B1 ScS | SevenNet-l3i5 (machine-learned potential) | unit-cell volume (8 atoms) 142.5 Å³
Ca2AgAu [Fm-3m] | r2SCAN | cell volume 387.0 Å³ | number of formula units Z 4 | volume per atom 24.19 Å³